DFT results

crystal, symmetry, functional, remark, heat of formation [eV atom⁻¹], measured
diiron silicide, P-3m1, DFT-r2SCAN, -, -0.21, Fe2Si (phase not stated): formation enthalpy = -77.9 kJ/mol
GaNi2Ca, R-3m, DFT-r2SCAN, -, -0.38, -
BiY3Se2, P-3m1, DFT-r2SCAN, -, -1.69, -
NbTa3AsN3, Cm, PET-OMAD-S (machine-learned potential), -, -0.86, -
ordered Cd0.5Zn0.5S, Cm, PBEsol+D3, doubtful: it includes the strain energy of another functional's geometry, -0.73, -
PbSnBa2O6, Fm-3m, DFT-r2SCAN, -, -2.18, -
Cd3Hg2Te5, R3m, PET-MAD-S 1.6 (machine-learned potential), -, -0.43, -
Gd3CuSiS7, P63, DFT-r2SCAN, -, -1.76, -
WTe2, Pmn21, vdW-DF2, -, 0.02, "formation enthalpy = -38 kJ/mol (single crystal, 298.15 K, fluorine combustion calorimetry)"
AuPt5Mg6, Cmmm, DFT-r2SCAN, -, -0.85, -
Zr3PN, Cmcm, DFT-r2SCAN, -, -1.55, -
MoTi3N5, P21/m, DFT-r2SCAN, -, -1.36, -
ordered Ba0.75Ca0.25Te, Cmmm, SevenNet-0 (machine-learned potential), -, -1.79, -
ZrW2O7, Pc, r²SCAN+rVV10, -, -2.69, -
RbUPuO6, C2/m, r²SCAN+U, -, -2.94, -
LaNbGe3, P63/mmc, DFT-r2SCAN, -, -0.67, -
PtRu, R-3m, DFT-r2SCAN, -, 0.10, -
ordered TbSe0.5S0.5, R-3m, DFT-r2SCAN, -, -2.19, -
Pt12CoFe3, P4/mmm, DFT-r2SCAN, -, -0.26, -
Ni4Sr2GeAs3, P-4m2, DFT-r2SCAN, -, -0.66, -
Sc3BiS6, P21/m, DFT-HSE06, -, -1.65, -
GaNbTiC, P-6m2, DFT-PBEsol, -, -0.76, -
Sn3PbS4, Cmmm, DFT-PBEsol, -, -0.48, -
GaNaCl2F2, Cmcm, DFT-r2SCAN, -, -2.27, -
Ag10Mg3La4, Cmce, DFT-r2SCAN, -, -0.29, -
LiAgMn2Cl6, R3, r²SCAN+U, -, -1.50, -
FeVSe2, P-4m2, r²SCAN+rVV10, -, -0.62, -
SnRhBa4, C2/c, DFT-r2SCAN, -, -0.44, -
Ru7La2B8, P42/m, DFT-r2SCAN, -, -0.57, -
Ga5Zn6Ag, Pmmm, DFT-r2SCAN, -, 0.07, -
Bi8Ga15RuP8, P1, HSEsol, -, -0.15, -
Pd2AuBi, Fm-3m, DFT-r2SCAN, -, -0.19, -